Within r2SCAN, AuSc6Se5 (C2/m, no. 12) is found to have a theoretical band gap Eg of 0.00 eV.

Within PBEsol, Ag4CaLa (Imm2, no. 44) (remark: without LO-TO splitting) is found to have a highest Γ-point phonon frequency of 175 1/cm.

Within r2SCAN, BCo2Nb (P21/c, no. 14) is found to have a second-order elastic constant C44 of 174 GPa, a second-order elastic constant C55 of 164 GPa, a second-order elastic constant C66 of 129 GPa, a second-order elastic constant C15 of 3.3 GPa, a second-order elastic constant C25 of -25.0 GPa and a second-order elastic constant C35 of 14.6 GPa.

Al4IrPd2 (Cmmm, no. 65) was studied in r2SCAN, where its elastic shear modulus equals 80.6 GPa, its modulus of elasticity equals 208 GPa, its Poisson's ratio equals 0.29, its mass per unit volume equals 7.99 g/cm3, its modulus of hydrostatic compression equals 164 GPa and its universal elastic anisotropy index equals 0.20.

Within r²SCAN with spin–orbit coupling, holes in SrCaS6 (C2) is found to have a 900 K Seebeck coefficient when doped to 1e+18 carriers per cubic centimeter of 609 μV/K, a 900 K Seebeck coefficient when doped to 1e+19 carriers per cubic centimeter of 414 μV/K, a 900 K Seebeck coefficient when doped to 1e+20 carriers per cubic centimeter of 223 μV/K and a 900 K Seebeck coefficient when doped to 1e+21 carriers per cubic centimeter of 78 μV/K.

an AlCuSTe(1 0 1) slab (I212121, no. 24) (terminated by Te over Al, from the bulk band edges) was studied in r2SCAN, where its E_vac − E_CBM equals 3.92 eV.

Within r2SCAN, Ca2GeNi2 (Fdd2, no. 43) is found to have a Ni NQCC (absolute value) of 13.4 MHz, a maximum nickel nuclear quadrupole resonance (NQR) frequency of 7.14 MHz, an electric field gradient Vzz at Ge of -5.28 ×10²¹ V/m², an electric field gradient asymmetry η at the germanium nucleus of 0.91, a Ge NQCC (absolute value) of 25.0 MHz and a maximum germanium nuclear quadrupole resonance (NQR) frequency of 3.88 MHz.

Ag2Al2Se3Te (C2, no. 5) was studied in r²SCAN+rVV10 and r²SCAN, where its electron Fröhlich coupling constant equals 0.336, its polaron binding energy for electrons equals 11 meV, its electron-polaron mass m_pol equals 0.17 m_e, its hole Fröhlich coupling constant equals 0.647, its binding energy E_pol of a hole polaron equals 20 meV and its average LO phonon energy equals 31 meV.

Within r²SCAN with HSE06 band edges, a substitutional fluorine impurity at the oxygen site in CaO6Pt3 (Cmmm, no. 65) (site 4j at 0 0.16 0.5, in the growth that favours it most) (remark: further charges may be stable) is found to have a ΔEf(q = +1) with the Fermi energy at the VBM of 1.55 eV.

MgCl2·4H2O (Pbcn, no. 60) was studied in r²SCAN+rVV10, where its theoretical minimum vertical gap between the valence and conduction bands equals 5.98 eV.

AlGa3Ru6W2 (I4mm, no. 107) was studied in PBEsol, where its mass per unit volume equals 12.18 g/cm3, its mean nearest-neighbour (NN) spacing equals 2.600 Å, its lattice constant a equals 4.248 Å, its unit cell dimension c equals 18.28 Å, its mean separation ⟨d⟩ between aluminum and its 14 closest neighbors equals 2.773 Å and its mean separation ⟨d⟩ between gallium and its 14 closest neighbors equals 2.773 Å.

Within Boltzmann equation in the hybrid HSE06, Sc3GaO6 (R-3) (temperature: 300) is found to have a direction-averaged lattice thermal conductivity κ_lat at 300 K from the HSE06 phonon BTE of 12.35 W/m-K, a HSE06 lattice thermal conductivity along the least conductive direction at 300 K of 11.71 W/m-K, a max-to-min anisotropy ratio of the phonon thermal conductivity at 300 K from HSE06 BTE calculations of 1.08, a phonon ⟨Γ/ω⟩ at 300 K (HSE06, BTE) of 1.59 % and a wave-like tunneling fraction of κL at 300 K from the Boltzmann transport equation with HSE06 of 6.54 %.

Within r2SCAN, Ca3PdAg8 (R3m) is found to have a worst-axis ρ0λ of 17.6 ×10⁻¹⁶ Ω m².

Cl6LiMnNa2 (P1, no. 1) was studied in r²SCAN+U, where its energy separation to the next valence band of the same spin equals 0.52 eV and its energy spacing ΔE between the α- and β-spin valence-band tops equals 0.56 eV.

Within r²SCAN+rVV10, Pm-3m PrHg(111) on P4/mmm CoPt(101) is found to have an interfacial work of separation of 2.84 J m⁻², a shortest nearest-neighbour distance across the interface of 2.70 Å and a ΔΦ (film relative to the substrate) of -1.33 eV.

Measurements on Zn2SiO4 (willemite, R-3) find a band gap of 5.4 eV. Within HSE06, zinc orthosilicate (I-42d, no. 122) is found to have a theoretical band gap Eg of 4.74 eV.